{"compound": "orthorhombic Nb2Ni3Ga", "space_group": "Fmmm", "method": "r²SCAN", "electrons per atom (filled shells, Nb 4d)": 4.4, "band centre from the Fermi level (filled shells, Nb 4d) [eV]": -2.60, "electrons per atom (filled shells, Ni 3d)": 8.8, "band centre from the Fermi level (filled shells, Ni 3d) [eV]": -2.00, "electrons per atom (filled shells, Ga 4s)": 1.1, "band centre from the Fermi level (filled shells, Ga 4s) [eV]": -7.65}